{"compound": "VLaP2", "space_group": "Cm", "method": "r²SCAN+rVV10", "volume per atom [Å3/atom]": 21}
{"compound": "ZrAl3(001) contact to cubic ZnS(110)", "method": "r²SCAN+rVV10 with HSE06 band edges", "remark": "this method failed a lab check: a barrier's change between two metals on one substrate", "n-type barrier height [eV]": 1.22, "p-type barrier height [eV]": 2.18}
{"compound": "AlAg2", "space_group": "Cmc21", "method": "hybrid DFT (HSE06)", "calculated bandgap [eV]": 0.0}
{"compound": "cadmium diarsenide (CdAs2)", "space_group": "Pna21", "method": "r²SCAN+rVV10", "energy above the convex hull [meV per atom]": 24, "E_coh per atom [eV/atom]": 2.59, "mass density [g cm⁻³]": 5.37, "expt.": "CdAs2 (tetragonal, I4122): density 5.8 g/cm³"}
{"compound": "TbCe3Rb4S8", "space_group": "R-3m", "method": "r²SCAN+rVV10 shifted to the HSE06 gap", "real part of the refractive index at 589 nm with the electric field perpendicular to c": 2.10, "index of refraction along c at a wavelength of 589 nm": 1.99}
{"compound": "Te0.46As0.33Si0.16Ge0.05 glass", "method": "r²SCAN+D3", "remark": "a learned potential made the glass", "ΔEf [eV/atom]": 0.069}
{"compound": "InPS4", "space_group": "I-4", "system": "electron carriers", "method": "HSE06 with spin–orbit coupling", "maximum PF/τ at 300 K [×10¹⁰ W/(m K² s)]": 9.8, "maximum PF/τ at 600 K [×10¹⁰ W/(m K² s)]": 25, "maximum PF/τ at 900 K [×10¹⁰ W/(m K² s)]": 33}
{"compound": "MoRu7", "space_group": "P-6m2", "system": "at 300 K", "method": "DFT (r2SCAN)", "phonon frequency below which 50% of the heat is carried [cm-1]": 144, "phonon frequency below which 90% of the heat is carried [cm-1]": 204}
{"compound": "Na6CrH8", "space_group": "Fm-3m", "method": "DFT (r2SCAN)", "calculated E_CBM − E_VBM in the gapped spin channel [eV]": 3.97}
{"compound": "Ta3P6TeO24", "space_group": "R3", "method": "DFT (r2SCAN)", "shear modulus μ [GPa]": 27.3, "modulus of elasticity in tension [GPa]": 69.7, "Poisson's ratio (μ)": 0.28, "mass density [g cm⁻³]": 4.19, "bulk modulus under hydrostatic loading [GPa]": 50.0, "universal anisotropy index A^U": 1.3}
{"compound": "GdI", "space_group": "R-3m", "method": "r²SCAN+rVV10", "ε1 at 633 nm": 7.7, "imaginary part of the dielectric constant at a wavelength of 633 nm": 5.1}
{"compound": "Cmcm TiSi2(001) on P63mc BeO(10-10)", "method": "r²SCAN+rVV10", "remark": "this method failed a lab check: work of separation", "work of separation (WoS) [J/m2]": 0.735}